Within DFT (r2SCAN), CdAu2SiSeS2Te [No. 8] is found to have a unit cell volume (Z = 2) of 398.2 Å³.
NaLiGa2Te4 [I-42m] was studied in PET-MAD-S 1.6 (machine-learned potential), where its unit cell volume equals 512.5 Å³ and its number of formula units Z equals 2.
Zn6P3BrCl2 [No. 157] was studied in PET-OMat-S+D3(BJ) (machine-learned potential), where its unit cell volume equals 271.2 Å³ and its number of formula units Z equals 1.
betaII-dilithium manganese silicate was studied in hybrid DFT (HSE06), where its unit cell volume (16 atoms) equals 167.8 Å³ and its volume per atom equals 10.49 Å³.
Within r2SCAN+U+rVV10, black dioptase (copper(II) metasilicate) [No. 148] is found to have a unit cell volume (hexagonal axes, Z = 18) of 1394 Å³.
Within r2SCAN+rVV10, Hg2Cd3O5HCl [No. 12] is found to have a unit cell volume (Z = 4) of 731.5 Å³.
β-cristobalite SiO2 [I-42d] was studied in rigid-ion Morse (force field) (remark: doubtful), where its unit cell volume (12 atoms) equals 204.1 Å³.
Within PBE+D3(BJ), Mo4S3Te5 [Pm] is found to have a unit cell volume (12 atoms) of 267.0 Å³.
rock-salt magnesium selenide was studied in DFT (r2SCAN), where its unit cell volume equals 164.0 Å³ and its number of formula units Z equals 4.
intermetallic ScPdGa [No. 63] was studied in DFT (PBEsol), where its unit cell volume equals 202.6 Å³ and its number of formula units Z equals 4.
Al2NiIr2FeTi2 [No. 115] was studied in r2SCAN-L, where its unit cell volume (Z = 1) equals 107.4 Å³.
Within DFT (PBEsol), the chromium zinc telluride CrZnTe2 [No. 166] (remark: not the ground state) is found to have a unit cell volume (hexagonal axes) of 266.3 Å³ and a number of atoms in the cell of 12.
Ga2In3P4As [No. 160] was studied in DFT (PBEsol), where its unit cell volume (hexagonal axes) equals 713.3 Å³ and its number of atoms in the cell equals 30.
intermetallic Rh8Ga [No. 139] was studied in DFT (r2SCAN), where its unit cell volume equals 249.0 Å³ and its number of formula units Z equals 2.
Within MACE-MPA-0 (machine-learned potential), α-FeSO4 [Cmcm] is found to have a unit cell volume (Z = 4) of 295.4 Å³.
the barium gold gallium germanide BaAu2GaGe [No. 22] was studied in DFT (PBEsol), where its unit cell volume (Z = 4) equals 448.8 Å³.